DFT results

Gd3Fe5O12 garnet, 57Fe Mössbauer parameters by DFT-r2SCAN → ⟨δ⟩ relative to α-Fe 0.36 mm/s